Simulation summary

compound  space group  method  result
SrVF4  C2/c  r2SCAN+U  per-atom electron population of the occupied V(3d) states 3.4; V 3d-band center vs. VBM (occupied states) -0.80 eV; per-atom electron population of the occupied F(2p) states 5.7; F 2p-band center vs. VBM (occupied states) -6.00 eV
Nb4Co5Bi5  I-4  r2SCAN  per-atom electron population of the occupied Bi(6p) states 3.5; Bi 6p-band center vs. VBM (occupied states) -3.18 eV
Y6AgGe2S14  P1  r2SCAN  per-atom electron population of the occupied S(3p) states 4.7; S 3p-band center vs. VBM (occupied states) -2.59 eV
SnSiP3  Pnma  r2SCAN  per-atom electron population of the occupied Sn(5s) states 1.6; Sn 5s-band center vs. EF (occupied states) -6.92 eV; per-atom electron population of the occupied Sn(5p) states 2.1; per-atom electron population of the occupied Si(3p) states 2.4; per-atom electron population of the occupied P(3p) states 3.6; P 3p-band center vs. EF (occupied states) -4.26 eV
K3Ta2S11  C2/c  r2SCAN+rVV10  per-atom electron population of the occupied K(3p) states 6.0; K 3p-band center vs. VBM (occupied states) -13.35 eV; per-atom electron population of the occupied Ta(5d) states 3.7; per-atom electron population of the occupied S(3p) states 4.4; S 3p-band center vs. VBM (occupied states) -3.00 eV
NpPd5Al2  I4/mmm  r2SCAN  per-atom electron population of the occupied Np(6d) states 2.3; Np 6d-band center vs. EF (occupied states) -3.10 eV; per-atom electron population of the occupied Np(5f) states 4.1; Np 5f-band center vs. EF (occupied states) -0.57 eV; per-atom electron population of the occupied Pd(4d) states 9.3; Pd 4d-band center vs. EF (occupied states) -3.52 eV
Cs2WI2Cl4  I4/mmm  r2SCAN+U+rVV10  per-atom electron population of the occupied Cs(5p) states 6.0; Cs 5p-band center vs. VBM (occupied states) -7.15 eV; per-atom electron population of the occupied W(5d) states 4.3; per-atom electron population of the occupied I(5p) states 5.4; I 5p-band center vs. VBM (occupied states) -1.05 eV; per-atom electron population of the occupied Cl(3p) states 5.5
magnesium dicarbide (MgC2)  P4_2/mnm  r2SCAN  per-atom electron population of the occupied C(2p) states 3.3; C 2p-band center vs. VBM (occupied states) -2.10 eV
AgSBr3  P-1  r2SCAN+rVV10  per-atom electron population of the occupied Ag(4d) states 9.7; Ag 4d-band center vs. EF (occupied states) -3.17 eV; per-atom electron population of the occupied S(3p) states 3.8; per-atom electron population of the occupied Br(4p) states 5.3; Br 4p-band center vs. EF (occupied states) -2.65 eV
LiNbO3-type ZnSnO3  R3c  r2SCAN  per-atom electron population of the occupied O(2p) states 5.1; O 2p-band center vs. VBM (occupied states) -2.46 eV
Mn2Pd3Au3  Immm  r2SCAN  per-atom electron population of the occupied Mn(3d) states 5.5; Mn 3d-band center vs. EF (occupied states) -3.01 eV; per-atom electron population of the occupied Pd(4d) states 9.5; Pd 4d-band center vs. EF (occupied states) -2.39 eV; per-atom electron population of the occupied Au(5d) states 9.7; Au 5d-band center vs. EF (occupied states) -4.52 eV
RbKH2Br4  I422  r2SCAN+rVV10  per-atom electron population of the occupied Rb(4p) states 6.0; Rb 4p-band center vs. VBM (occupied states) -8.85 eV; per-atom electron population of the occupied K(3p) states 6.0; K 3p-band center vs. VBM (occupied states) -11.95 eV; per-atom electron population of the occupied H(1s) states 0.6; H 1s-band center vs. VBM (occupied states) -4.51 eV